Calculated properties

Formula  Symmetry  Method  Lattice vibrational entropy at 50 K [J/(mol K)]  Lattice vibrational entropy at 100 K [J/(mol K)]  Lattice vibrational entropy at 200 K [J/(mol K)]  Lattice vibrational entropy at 298 K [J/(mol K)]  Lattice vibrational entropy at 600 K [J/(mol K)]  Lattice vibrational entropy at 1000 K [J/(mol K)]
Ba2CaP2  P21/c, #14  r²SCAN+rVV10  32.0  78.5  148.0  194.0  279.0  342.0